First-principles data

triclinic C$_{18}$H$_{22}$N$_4$O$_4$ (space group P$\bar{1}$, no. 2); r²SCAN+rVV10; average partial charge on carbon by Bader partitioning: 0.35 e; average partial charge on hydrogen by Bader partitioning: 0.11 e; average partial charge on oxygen by Bader partitioning: -1.25 e; average partial charge on nitrogen by Bader partitioning: -0.90 e
orthorhombic YCoSn$_2$ (space group Cmcm, no. 63); PBEsol; lowest q = 0 optical phonon frequency ν$_{opt}$ (minus sign if imaginary): 73.30 1/cm
Ni21In2P6 (space group Fm-3m); r2SCAN; enthalpy of formation: -0.41 eV/atom
alpha-strontium cyanamide (space group Pnma, no. 62), (100) facet, top layer N, then C, from the bulk band edges; HSE06; surface electron affinity χ: 0.69 eV